Calculated properties

Within rev-vdW-DF2, orthorhombic YRhIn2 [Cmcm] is found to have a unit cell volume (Z = 4) of 349.4 Å³.
Within DFT (PBEsol), ScPd6Sb [P4/mmm] is found to have a conventional cell volume of 124.6 Å³, a number of formula units Z of 1 and a volume per atom of 15.58 Å³.
rhombohedral ordered InTe0.5Se0.5 [R3m] was studied in r2SCAN+rVV10, where its volume of the unit cell (hexagonal axes) equals 392.1 Å³ and its number of atoms in the cell equals 12.
In3AlBi4 [Pm] was studied in r2SCAN+SOC, where its conventional cell volume equals 297.1 Å³ and its number of formula units Z equals 1.
Within MACE-MPA-0 (machine-learned potential), monoclinic Ti4Co3Pt [C2/m] (remark: doubtful) is found to have a unit cell volume (Z = 2) of 224.0 Å³.
tetragonal Sc4CuAuAg6 [I4mm] was studied in PET-OMat-S (machine-learned potential), where its volume of the conventional unit cell equals 444.1 Å³ and its number of formula units Z equals 2.
Ag4Au5Mn [P2/m] was studied in HSE06 hybrid DFT (remark: not the ground state), where its unit-cell volume (10 atoms) equals 175.1 Å³ and its volume per atom equals 17.51 Å³.
Within DFT (PBEsol), rhombohedral ScBeCF [R-3m] is found to have a cell volume V (hexagonal axes) of 256.8 Å³ and a number of formula units Z of 6.
orthorhombic CaCO3 [Imm2] was studied in WC, where its volume of the conventional unit cell equals 117.4 Å³ and its number of atoms in the cell equals 10.
Within vdW-DF3-opt2, tetragonal Sn3Ge5 [I-42m] is found to have a volume of the conventional unit cell of 357.4 Å³ and a number of formula units Z of 2.
orthorhombic YNiGa3 [Pnma] was studied in r2SCAN meta-GGA, where its unit-cell volume (20 atoms) equals 341.2 Å³.
tetragonal Cu2MoSe4 [I-42m] was studied in r2SCAN+rVV10, where its cell volume (14 atoms) equals 324.8 Å³.
orthorhombic Pb2SrTi3O9 [Amm2] was studied in SevenNet-0 (machine-learned potential), where its cell volume equals 382.1 Å³ and its number of atoms in the cell equals 30.
Within DFT (PBE), cubic MgHfRh2 [Fm-3m] is found to have a unit cell volume (Z = 4) of 259.4 Å³.
trigonal ZrGe2O6 [P-31m] was studied in rigid-ion Morse (force field), where its unit-cell volume equals 94.02 Å³, its number of formula units Z equals 1 and its volume per atom equals 10.45 Å³.
rhombohedral Mg2Zn3Se5 [R3m] was studied in PET-MAD-S 1.6 (machine-learned potential), where its cell volume (hexagonal axes) equals 723.7 Å³ and its number of formula units Z equals 3.
trigonal Hf2TiV2Se10 [P-3m1] was studied in r2SCAN+rVV10, where its volume of the conventional unit cell equals 340.5 Å³ and its number of atoms in the cell equals 15.
Within OFR2, 3C-SiC is found to have a cell volume (Z = 4) of 83.39 Å³.
Within r2SCAN meta-GGA, Ba2Pu2O7 [Imma] is found to have a unit cell volume (44 atoms) of 744.9 Å³.
monoclinic Ni5SiO8 [C2/m] was studied in r2SCAN+U, where its volume of the unit cell equals 270.5 Å³ and its number of atoms in the cell equals 28.
BaCu2F7 [C2/c] was studied in r2SCAN meta-GGA, where its volume of the unit cell equals 508.8 Å³ and its number of formula units Z equals 4.
Within HSE06 hybrid DFT, BiInS2 [P21/m] is found to have a cell volume of 214.8 Å³ and a number of formula units Z of 2.
Within DFT (PBEsol), ScTaIr2 [Cmmm] is found to have a cell volume of 127.8 Å³ and a number of atoms in the cell of 8.
Within SevenNet-l3i5+D3(BJ) (machine-learned potential), rhombohedral TiO2 [R32] is found to have a volume of the conventional unit cell (hexagonal axes, 27 atoms) of 624.5 Å³ and a volume per atom of 23.13 Å³.
Within DFT (PBEsol), Ti4MoGeSi2 [Cmmm] is found to have a volume of the conventional unit cell (Z = 4) of 468.2 Å³ and a volume per atom of 14.63 Å³.
Within DFT (PBEsol), MnP-type MoAs [Pnma] is found to have a volume of the conventional unit cell (8 atoms) of 126.8 Å³ and a volume per atom of 15.86 Å³.
rhombohedral NiCr2SnO6 [R3] was studied in SevenNet-0 (machine-learned potential), where its unit cell volume (hexagonal axes) equals 325.8 Å³ and its number of formula units Z equals 3.
Ho3ScS6 [R-3] was studied in r2SCAN+rVV10, where its volume of the unit cell (hexagonal axes) equals 732.3 Å³ and its number of atoms in the cell equals 30.
Within r2SCAN+D3(BJ), C20H16Cl4Cu4As4 [P-1] is found to have a unit-cell volume of 607.7 Å³ and a number of formula units Z of 1.
Within r2SCAN+rVV10+SOC, rhombohedral Ba2PdCuAl6 [R-3m] is found to have a conventional cell volume (hexagonal axes) of 675.9 Å³ and a number of formula units Z of 3.
Within DFT (PBEsol), tetragonal Sr2CoBiO6 [I4/m] is found to have a unit cell volume of 254.7 Å³ and a number of formula units Z of 2.
orthorhombic TiAl2 [Cmmm] was studied in r2SCAN meta-GGA, where its unit-cell volume equals 188.6 Å³ and its number of formula units Z equals 4.